| Compound | Symmetry | Functional | Result |
|---|---|---|---|
| tetragonal Sr₆SiGeO₂ | P4/mmm | LDA | volume of the unit cell 241.6 Å³; number of atoms in the cell 10 |
| orthorhombic Al₂NP | Pmc2₁ | r2SCAN+D3(BJ) | unit-cell volume (8 atoms) 116.3 Å³ |
| hexagonal GaSr₆As₅ | P6₃/mcm | PBEsol | cell volume 795.7 Å³; number of atoms in the cell 24; volume per atom 33.15 Å³ |
| half-Heusler ZnNaAs | - | r2SCAN+rVV10 | volume of the unit cell (12 atoms) 241.3 Å³; volume per atom 20.11 Å³ |
| monoclinic CdSiP₂O₈ | C2/m | r²SCAN | volume of the unit cell 260.6 Å³; number of formula units Z 2 |
| monoclinic BiSb₃Te₆ | P2₁/m | PBEsol | unit cell volume 664.3 Å³; number of formula units Z 2; volume per atom 33.21 Å³ |
| tetragonal BeBr₂ | P4₂/nmc | r2SCAN+rVV10 | conventional cell volume (Z = 2) 142.0 Å³ |
| trigonal Na₂K₃RbAs₂ | P3m1 | r2SCAN-L | unit cell volume (8 atoms) 265.5 Å³; volume per atom 33.19 Å³ |
| ScOs2 | P63/mmc | SCAN | cell volume V (Z = 4) 193.9 Å³ |
| Cd2Hg2STe3 | R3m | Stillinger-Weber (force field) | unit cell volume (hexagonal axes, 24 atoms) 753.3 Å³ |
| rhombohedral Sn₂GeSi₂ | R-3m | LDA | unit cell volume (hexagonal axes) 767.6 Å³; number of formula units Z 6 |
| tetragonal GaRhCa | P4/nmm | r²SCAN | unit cell volume (Z = 2) 126.4 Å³ |
| wurtzite AlSb | - | WC | unit-cell volume (Z = 2) 116.3 Å³ |
| rhombohedral Co₁₂Os₅Nd₂ | R-3m | PBE | unit cell volume (hexagonal axes) 804.3 Å³; number of formula units Z 3; volume per atom 14.11 Å³ |
| hexagonal SnPt₂Y | P6₃/mmc | r2SCAN+rVV10 | unit cell volume 159.4 Å³; number of atoms in the cell 8 |
| orthorhombic W₂B₂O₉ | Cmm2 | r²SCAN | conventional cell volume (Z = 2) 427.7 Å³ |